DD-PBE0 predicts that Cl4Cs2F2Ge (space group I4/mmm) ((001) in-plane biaxial strain of +3%, no out-of-plane cell relaxation) has a calculated bandgap of 7.05 eV.